First-principles data

Compound  Space group  System  Method  Result
CaLi2O2  P-3m1  neutral oxygen vacancy  DFT-r2SCAN  net moment change per monovacancy (ΔM_vac) 0.00 μB
KIrTe2  R-3m  -  DFT-r2SCAN  ΔEf -0.64 eV atom⁻¹
MoRbCl6  Cm  -  r²SCAN+U+rVV10  elastic stiffness C44 8.9 GPa; elastic stiffness C55 3.2 GPa; elastic stiffness C66 8.5 GPa; elastic stiffness C15 -2.0 GPa; elastic stiffness C25 1.3 GPa; elastic stiffness C35 0.2 GPa
AlGaBaO4  C2  -  DFT-r2SCAN  elastic stiffness C44 50.1 GPa; elastic stiffness C55 47.9 GPa; elastic stiffness C66 31.8 GPa; elastic stiffness C15 15.5 GPa; elastic stiffness C25 -2.8 GPa; elastic stiffness C35 6.2 GPa
HfYLa2As4 (10-1) surface  P2/m  As termination above LaY  r²SCAN+rVV10  vacuum work function 3.14 eV
C12H20Cl2CuN4O12  P-1  -  r²SCAN+rVV10  mean N Bader volume 11.2 Å^3; mean H Bader volume 6.0 Å^3; mean Cu Bader volume 9.6 Å^3; mean C Bader volume 8.2 Å^3; mean O Bader volume 15.3 Å^3; mean Cl Bader volume 5.5 Å^3
BaLi2SiO4  P6_3cm  -  DFT-r2SCAN  largest electro-optic tensor element rij 1.30 pm/V; maximum n³r 6.49 pm/V; max. EO figure of merit n³r/εr (εr parallel to the field) 0.65 pm/V
HfLa2O5  Pnma  for T = 300 K  DFT-r2SCAN  frequency ω at which the normalized cumulative κL reaches 50% 46 cm-1; frequency ω at which the normalized cumulative κL reaches 90% 335 cm-1
PdZrHf4  P4/mmm  -  DFT-r2SCAN  magnitude of the Pd quadrupole coupling constant 83.8 MHz; highest NQR transition frequency for Pd 25.2 MHz
NbLi3O4  P2/c  magnesium at the lithium position, on the 2e position, fractional coordinates 0, 0.63, 0.25  r²SCAN with HSE06 band edges  photoluminescence linewidth at room temperature for recombination of a valence-band hole with the defect in charge state 0 0.73 eV
Ba3Mn2O8  R-3m  -  r²SCAN+U  averaged Ba self-IFC 90 N/m; averaged Mn self-IFC 682 N/m; averaged O self-IFC 206 N/m
CuSeO4  P-1  for T = 300 K  DFT-r2SCAN  median speed of heat-carrying phonons along the lowest-κ direction 1.2 km/s